Computed values

HSE06 + SOC predicts that InP/In0.875Al0.125As0.375P0.625 on InP(001) has an electron barrier from the first layer into the second of -0.012 eV, a hole barrier from the first layer into the second of -0.151 eV, a calculated first layer's gap of 1.384 eV and a calculated second layer's gap of 1.221 eV.
a dielectric-dependent hybrid + SOC predicts that the YAlxIn1−xO3 (x = 0.5)–SrxPb1−xTiO3 (x = 0.5) heterointerface on SrTiO3(001) (remark: this method failed a lab check: barrier for electrons) has an electron barrier from the first layer into the second of -2.419 eV.